Computed values

1. cubic lanthanum oxyfluoride in F-43m: DFT-r2SCAN CBM effective mass 4.00 m_e
2. tin silicide Sn3Si5 in P-43m: DFT (LDA) frequency of the lowest Γ-point optical mode (negative values denote imaginary frequencies) 71.59 cm^-1
3. 2H-LiNbS2 in P63/mmc: DFT-r2SCAN wavenumber of the highest-lying longitudinal polar phonon 458 cm^-1
4. AgInSeTe in Cc, V_In: DFT-HSE06 (+2/+1) double donor level above the valence band 0.03 eV, (+2/+1) double donor level below the conduction band 0.89 eV
5. Ge9Sb30Se61 glass (at.%): r2SCAN+rVV10 (remark: a learned potential made the glass) electronic dielectric constant 9.55, static dielectric constant κ 23.2
6. CdI2-type hafnium ditelluride: r2SCAN+SOC (remark: The undoped crystal's own electrons and holes change the coefficient by 10 μV/K or more up to 10²⁰ per cm³ at 300 K, up to 10²⁰ at 600 K and up to 10²¹ at 900 K, and the second set's often at heavier doping and lower temperature too. Those values, of which some even have their sign reversed, hang on the overlap, and on giving electrons and holes the same relaxation time. r2SCAN can close a real gap. HSE06 gives these bands no gap) intrinsic a-axis conductivity per unit relaxation time (σ_a/τ) at T = 300 K 73 ×10¹⁸ per Ω m s, intrinsic a-axis conductivity per unit relaxation time (σ_a/τ) at T = 600 K 78 ×10¹⁸ per Ω m s, intrinsic a-axis conductivity per unit relaxation time (σ_a/τ) at T = 900 K 85 ×10¹⁸ per Ω m s, intrinsic c-axis conductivity normalised by the relaxation time τ at 300 K 17 ×10¹⁸ per Ω m s, intrinsic c-axis conductivity normalised by the relaxation time τ at 600 K 18 ×10¹⁸ per Ω m s, intrinsic c-axis conductivity normalised by the relaxation time τ at 900 K 19 ×10¹⁸ per Ω m s
7. Au4Ge2Bi3 in P-1: DFT-r2SCAN electric field gradient V_zz at Ge -3.66 ×10²¹ V/m², quadrupole asymmetry parameter for germanium 0.53, absolute value of the nuclear quadrupole coupling constant of germanium 17.4 MHz, highest zero-field quadrupole resonance frequency of the Ge nuclei 2.83 MHz
8. elpasolite Cs2F6InK in Fm-3m: DFT-r2SCAN G 18 GPa, Young's modulus of elasticity 47 GPa